Task: estimate the r²SCAN+rVV10 result for La$_3$SbP$_2$ in Immm.
Answer: real permittivity ε′ at 633 nm 8.3 and ε″(633 nm) 8.7

Task: estimate the r2SCAN meta-GGA result for AgZnAl$_{14}$ intermetallic in Amm2.
Answer: real permittivity ε′ at 633 nm -58 and ε″(633 nm) 29